Calculated properties

| Compound | Symmetry | Theory | Result |
|---|---|---|---|
| SrBaHf2O6 | P4/mmm | GGA-PBEsol | unit cell volume 139.9 Å³; number of formula units Z 1 |
| Ba3Zn2Sn2Pb2 | #8 | PET-OMAD-S (machine-learned potential) | volume of the unit cell (Z = 2) 587.5 Å³ |
| TiPoO4 | #88 | r²SCANh | volume of the unit cell 288.0 Å³; number of atoms in the cell 24 |
| SnSi3 | P3m1 | LDA | unit cell volume 91.58 Å³; number of atoms in the cell 4; volume per atom 22.89 Å³ |
| ZrCl4 (zirconium(IV) chloride) | #13 | r²SCAN+D4 | unit cell volume 282.8 Å³; number of atoms in the cell 10 |
| LuOF (lutetium oxide fluoride) | #129 | vdW-DF-cx | conventional cell volume 78.06 Å³; number of formula units Z 2 |
| NaLiRh5CuAu4In20 | Cm | r²SCAN | unit cell volume 1355 Å³; number of formula units Z 2; volume per atom 21.17 Å³ |
| CuMnCl3 | #148 | r²SCAN+U+rVV10 | unit cell volume (hexagonal axes, Z = 6) 625.5 Å³; volume per atom 20.85 Å³ |
| defect chalcopyrite mercury selenogallate | #82 | BLYP | unit cell volume (Z = 2) 411.5 Å³ |
| GeC (germanium carbide) | #160 | GGA-PBEsol | volume of the unit cell (hexagonal axes) 499.2 Å³; number of formula units Z 21 |
| AlB3N4 | #215 | rSCAN | cell volume 55.54 Å³; number of formula units Z 1 |
| Lu7Bi8AlO32 | #5 | B3LYP | cell volume 1296 Å³; number of atoms in the cell 96 |
| HfTi2Se6 | #163 | rev-vdW-DF2 | conventional cell volume 405.9 Å³; number of atoms in the cell 18 |
| CdGeIn4O8 | #160 | GGA-PBEsol | unit cell volume (hexagonal axes, Z = 3) 581.1 Å³ |
| LiMgMoF6 | #163 | r²SCAN+U | unit cell volume 200.5 Å³; number of atoms in the cell 18 |
| BiInTeS2 | Pm | SCAN+rVV10 | cell volume V 269.6 Å³; number of formula units Z 2; volume per atom 26.96 Å³ |
| ordered Sr0.5Ca0.5N6 | #22 | rev-vdW-DF2 | unit cell volume 793.4 Å³; number of atoms in the cell 56; volume per atom 14.17 Å³ |
| CaNi4Zn | #187 | r²SCAN | conventional cell volume (Z = 1) 83.28 Å³ |
| santarosaite (copper(II) metaborate) | - | r²SCAN+U | conventional cell volume 743.4 Å³; number of formula units Z 12; volume per atom 8.850 Å³ |
| CoCr2Se4 | #12 | r²SCAN+rVV10 | unit cell volume (14 atoms) 261.0 Å³ |
| V2O5 (vanadia) | #12 | GGA-PBEsol | unit cell volume 175.2 Å³; number of atoms in the cell 14; volume per atom 12.52 Å³ |
| ordered Sc0.5Al0.5N | #12 | SevenNet-0 (machine-learned potential) | unit cell volume (16 atoms) 187.5 Å³ |
| SnSi7 | Pmm2 | rSCAN | conventional cell volume 173.3 Å³; number of formula units Z 1 |
| Ta2W2Ti | #12 | GGA-PBEsol | volume of the conventional unit cell (10 atoms) 164.6 Å³ |
| Cd6TeSe5 | Cm | bond-order (force field) | cell volume 684.6 Å³; number of formula units Z 2; volume per atom 28.53 Å³ |
| LiSrIn4 | #71 | r²SCAN | cell volume V (12 atoms) 326.6 Å³ |
| NaCl-type dysprosium monophosphide | - | r²SCAN+rVV10 | cell volume 179.9 Å³; number of atoms in the cell 8 |
| BaPtN | #131 | BEEF-vdW | unit-cell volume (6 atoms) 129.4 Å³; volume per atom 21.57 Å³ |
| NaInO2 | R-3m | PBEsol+D3(BJ) | cell volume (hexagonal axes, Z = 3) 144.5 Å³; volume per atom 12.04 Å³ |
| HfMoSi | #189 | GGA-PBEsol | unit cell volume 145.1 Å³; number of formula units Z 3 |
| ZnNiPt2O6 | #65 | r²SCAN | volume of the conventional unit cell 211.8 Å³; number of atoms in the cell 20 |
| KIO3 (potassium iodate) | #62 | r²SCAN | cell volume V (20 atoms) 375.8 Å³; volume per atom 18.79 Å³ |